G₀W₀@r²SCAN gives Li₂GeSe₂S in Cmc2₁ (start: r²SCAN) a lowest direct Eg^QP (G0W0 from r2SCAN) of 3.67 eV and an offset of the smallest direct gap above the band gap in G0W0 starting from r2SCAN of 0.20 eV. G₀W₀@r²SCAN gives anosovite-type Ta₃N₅ a lowest direct Eg^QP (G0W0 from r2SCAN) of 2.46 eV and an offset of the smallest direct gap above the band gap in G0W0 starting from r2SCAN of 0.26 eV. G₀W₀@r²SCAN predicts that KSiNH₄F₁₄ in P1 has a lowest direct Eg^QP (G0W0 from r2SCAN) of 10.86 eV and an offset of the smallest direct gap above the band gap in G0W0 starting from r2SCAN of 0.03 eV.